Formula; Space group; Functional; Volume [Å³/atom]
monoclinic OsSbSe; P2_1/c, #14; r2SCAN+rVV10; 19.9
tetragonal Al2MoO6; P4_2/mnm, #136; r2SCAN meta-GGA; 9.6